Computed values

[r2SCAN+rVV10] ZnCdTe₂ (space group R3m): conventional cell volume (hexagonal axes) = 378.2 Å³, number of formula units Z = 3
[r2SCAN] Y2Fe3Si4 (space group Cmcm): conventional cell volume = 581.0 Å³, number of formula units Z = 4
[PBEsol] MgTi2O4 (space group Cmcm): cell volume V (Z = 4) = 270.0 Å³, volume per atom = 9.644 Å³
[vdW-DF2] Ba₂NH (barium hydride nitride) (space group P-3m1): volume of the unit cell (Z = 1) = 100.8 Å³
[HSE06] Pd₂Ni₇ (space group P-62m) (remark: doubtful: the cell isn't fully relaxed): volume of the conventional unit cell = 115.3 Å³, number of formula units Z = 1
[r2SCAN+U] beta-Li2TiO3 (space group C2/c): unit cell volume = 423.8 Å³, number of formula units Z = 8
[r2SCAN+U] NiV₂O₆ (nickel(II) metavanadate) (space group Pmma): unit cell volume = 234.5 Å³, number of formula units Z = 2, volume per atom = 13.03 Å³
[LDA] Pd₂CaSiAs (space group I4mm): volume of the unit cell (10 atoms) = 171.9 Å³
[r2SCAN] Ti₅HfC₃N₃ (space group P4mm): conventional cell volume (Z = 1) = 122.9 Å³
[PBEsol] BiSnZnSb (space group Cc): conventional cell volume = 517.0 Å³, number of atoms in the cell = 16
[r2SCAN] Co (cobalt metal) (space group I-43m): conventional cell volume (58 atoms) = 629.9 Å³
[PET-OMat-S (machine-learned potential)] LaBi2AlO6 (space group R3): unit-cell volume (hexagonal axes) = 442.8 Å³, number of formula units Z = 3
[PBEsol] WTiO₅ (space group I4mm): volume of the unit cell (Z = 2) = 243.5 Å³
[PBEsol] Sr₂SSe (space group R-3m): unit cell volume (hexagonal axes, 12 atoms) = 338.7 Å³, volume per atom = 28.23 Å³
[r2SCAN+U] double perovskite MoNiBa₂O₆: cell volume (Z = 4) = 525.2 Å³
[r2SCAN] β-thorium diarsenide: volume of the conventional unit cell = 145.4 Å³, number of formula units Z = 2
[PBEsol] CrNaSi₂O₆ (space group C2/c): cell volume V = 419.2 Å³, number of formula units Z = 4
[r2SCAN] Ni4AlGe3 (space group Cm): unit cell volume (Z = 2) = 210.2 Å³
[r2SCAN] Al₂TeSe₄ (space group I4/m): unit cell volume = 376.2 Å³, number of atoms in the cell = 14
[r2SCAN] Hg₂Ge₂P₃Sb (space group C2) (remark: doubtful): conventional cell volume (16 atoms) = 391.6 Å³, volume per atom = 24.47 Å³
[r2SCAN] SrSi2 (space group P4332): cell volume V = 279.7 Å³, number of formula units Z = 4
[PBE] Tl₄CsCl₅ (space group I4/m): volume of the unit cell = 734.0 Å³, number of atoms in the cell = 20
[r2SCAN] WMg₃N₄ (space group Pmn2₁): unit cell volume (16 atoms) = 205.4 Å³
[LDA] PtPd2IrSi4 (space group Pm): unit cell volume = 113.9 Å³, number of atoms in the cell = 8